We ran r2SCAN on La<sub>2</sub>AuGa<sub>3</sub>Al<sub>4</sub> [P-4m2] and found that its states at the Fermi level per eV per atom of its element (La 5d) is 0.36, its states at the Fermi level per eV per atom of its element (La 4f) is 0.082, its states at the Fermi level per eV per atom of its element (Au 5d) is 0.040, its states at the Fermi level per eV per atom of its element (Ga 4s) is 0.030, its states at the Fermi level per eV per atom of its element (Ga 4p) is 0.17 and its states at the Fermi level per eV per atom of its element (Al 3p) is 0.12.